DFT results

Q: What does r²SCAN give for cubic Ba₃Ru₄Ga₄ (I4̄3m, #217)?
A: The colour CIELAB (L*) is 72, the colour CIELAB (a*) is 12, the colour CIELAB (b*) is 0.00 and the colour CIELAB (C*) is 12.

Q: What does r²SCAN+rVV10 give for monoclinic C₁₄H₁₆N₆O₄ (P2₁, #4)?
A: The mean electron effective mass is 12.00 m_e.

Q: What does r²SCAN give for orthorhombic Sm₂ZrS₅ (Pnma, #62)?
A: The highest phonon frequency is 359 cm-1, the highest longitudinal phonon frequency at gamma is 355 cm-1, the mean phonon frequency is 201 cm-1, the Debye temperature of the mean phonon frequency is 386 K, the widest phonon gap is 0 cm-1 and the zero point energy is 37.4 meV/atom.

Q: What does r²SCAN give for hexagonal Ba₅In₂Al₂IrO₁₃Cl (P6₃/mmc, #194)?
A: The energy above hull is 0.0 meV/atom, the cohesive energy is 5.41 eV/atom, the density is 6.19 g/cm³ and the formation energy with spin-orbit coupling is -2.594 eV/atom.

Q: What does r²SCAN+rVV10 with HSE06 band edges give for tetragonal InGaP₂(100) [zincblende (110)] with an orthorhombic Sb₂Se₃(100) overlayer?
A: The valence offset (film less substrate) is -0.37 eV and the conduction offset (film less substrate) is -0.81 eV.

Q: What does r²SCAN give for orthorhombic WNiPd (Pmmn, #59)?
A: The density is 14.26 g/cm³, the energy above competing phases is 64 meV/atom, the cohesive energy is 5.58 eV/atom and the states at Fermi level is 0.55 per eV per atom.

Q: What does r²SCAN give for orthorhombic BaAgO₂ (Cmcm, #63)?
A: The computed band gap is 0.0 eV.

Q: What does r²SCAN give for monoclinic LiAcP₄O₁₂ (C2/c, #15)?
A: The field gradient Vzz (Li) is -0.051 ×10²¹ V/m², the field gradient's asymmetry (Li) is 0.68, the quadrupole coupling size (Li) is 0.050 MHz, the highest NQR line (Li) is 0.027 MHz, the field gradient Vzz (Ac) is -15.6 ×10²¹ V/m² and the field gradient's asymmetry (Ac) is 0.10.

Task: estimate the MACE-MPA-0 (machine-learned potential) result for monoclinic Ba₅YO₆ (C2/m, #12).
Answer: lowest optical phonon at the zone centre (negative if imaginary) 53.42 cm⁻¹

Task: estimate the GGA-PBEsol result for cubic K₂ZrTaO₆ (Fm3̄m, #225) (biaxially strained by +2.25% in the (001) plane).
Answer: volume 14 Å³/atom

Task: estimate the r²SCAN result for hexagonal dinickel germanide (P6₃/mmc, #194).
Answer: interband ε2 (3 eV) 9.2 and interband ε2 (5 eV) 12

Q: What does HSE give for orthorhombic ErAsTe (Pnma, #62) (remark: 4f levels left out)?
A: The computed least direct gap is 0.59 eV, the computed band gap with spin-orbit coupling is 0.50 eV and the computed least direct gap with spin-orbit coupling is 0.54 eV.